formula & symmetry & method & result \\
\hline
MnTiF6 & R-3 & DFT (r2SCAN) & volume of the conventional unit cell (hexagonal axes, 24 atoms) 331.0 Å³; volume per atom 13.79 Å³ \\
CuSbSe2 (copper antimony diselenide) & Cmc2_1 & optB86b-vdW & volume of the conventional unit cell 391.7 Å³; number of atoms in the cell 16 \\
Bi2Ca5Sb2 & Cmce & r2SCAN+rVV10 & volume of the conventional unit cell (Z = 4) 1116 Å³ \\
RuK2O2 & I4/mmm & HSE06+D3 & volume of the conventional unit cell (10 atoms) 208.3 Å³ \\
CuSi2 & P-3 & DFT (r2SCAN) & volume of the conventional unit cell (Z = 19) 962.2 Å³ \\
GaFe8 & I4/mmm & DFT (r2SCAN) & volume of the conventional unit cell 215.5 Å³; number of formula units Z 2 \\
Sn4PdCa23O32 & Cmmm & r2SCANh & volume of the conventional unit cell 1710 Å³; number of atoms in the cell 120 \\
InMg2AgSe4 & Cm & MACE-MPA-0 (machine-learned potential) & volume of the conventional unit cell 449.4 Å³; number of atoms in the cell 16; volume per atom 28.09 Å³ \\
Al3GaP3Sb & Cm & DFT (PBEsol) & volume of the conventional unit cell 357.9 Å³; number of atoms in the cell 16; volume per atom 22.37 Å³ \\
Ti2FeRuCo2Al2 & P-4m2 & hybrid DFT (HSE06) & volume of the conventional unit cell 98.63 Å³; number of atoms in the cell 8 \\
ZrPu2Cs3Se6 & C2/m & r2SCAN+rVV10 & volume of the conventional unit cell 766.6 Å³; number of atoms in the cell 24 \\
LiCaSbO4 & P2/m & DFT (r2SCAN) & volume of the conventional unit cell (14 atoms) 166.7 Å³; volume per atom 11.91 Å³ \\